Simulation summary

Task: estimate the DFT (LDA) result for the Zr-Ga compound ZrGa3 (space group I4/mmm).
Answer: cell volume (8 atoms) 131.2 Å³

Q: What does DFT-PBEsol give for the cesium potassium chloride CsKCl2 (space group Cmcm)?
A: The unit cell volume is 553.9 Å³ and the number of atoms in the cell is 16.

Task: estimate the DFT (r2SCAN) result for ScSbO4 (space group I41/a).
Answer: unit cell volume 267.8 Å³, number of atoms in the cell 24 and volume per atom 11.16 Å³

Task: estimate the DFT-PBE result for the Mn-Fe-Co compound MnFeCo2 (space group P2/m).
Answer: volume of the conventional unit cell 46.26 Å³ and number of formula units Z 1

Q: What does hybrid DFT (HSE06) give for CuGaBr4 (space group I-4)?
A: The cell volume V (12 atoms) is 396.5 Å³.

Q: What does PBE+D3(BJ) give for the hafnium platinum selenide HfPt2Se6 (space group C2/m)?
A: The unit-cell volume (18 atoms) is 394.7 Å³ and the volume per atom is 21.93 Å³.

Task: estimate the DFT (r2SCAN) result for Pd3Te2Se2 (space group Cm).
Answer: unit-cell volume 302.8 Å³ and number of atoms in the cell 14

Task: estimate the DFT-PBEsol result for TiCu4Al (space group F-43m).
Answer: unit cell volume 307.7 Å³, number of formula units Z 4 and volume per atom 12.82 Å³

Task: estimate the DFT (r2SCAN) result for the Fe-Al compound Fe5Al6 (space group Immm).
Answer: unit cell volume 291.9 Å³ and number of atoms in the cell 22

Task: estimate the SevenNet-l3i5 (machine-learned potential) result for the Pt-Cu-Al compound Pt2Cu3Al3 (space group P-6m2).
Answer: volume of the conventional unit cell 120.5 Å³ and number of formula units Z 1

Q: What does r2SCAN+rVV10 give for Ca2Sb2S5 (space group P21/c)?
A: The unit cell volume (36 atoms) is 904.0 Å³ and the volume per atom is 25.11 Å³.

Q: What does revTPSS give for zinc-blende GaP (space group F-43m)?
A: The unit-cell volume is 162.6 Å³, the number of atoms in the cell is 8 and the volume per atom is 20.33 Å³.

Task: estimate the hybrid DFT (HSE06) result for the ruthenium phosphide RuP3 (space group P-1).
Answer: cell volume V 240.5 Å³, number of atoms in the cell 16 and volume per atom 15.03 Å³

Task: estimate the DFT-PBE result for the hafnium cobalt palladium germanide Hf3CoPd2Ge3 (space group Amm2).
Answer: volume of the conventional unit cell 297.6 Å³ and number of formula units Z 2

Task: estimate the DFT (r2SCAN) result for the lanthanum rhodium zinc silicide LaRhZnSi2 (space group I-4m2).
Answer: volume of the conventional unit cell (Z = 2) 178.3 Å³

Task: estimate the DFT-PBEsol result for Pb2SnSTe2 (space group Imm2) (remark: doubtful: it relaxed to a cell whose proportions differ from the given one's by over 8%).
Answer: unit cell volume (12 atoms) 359.4 Å³